Crystal, Space group, System, Theory, Interaction energy of the pair (negative for attraction) [eV]
ScIn5CN5, P1, far pair, MACE-MPA-0 (machine-learned potential), -0.685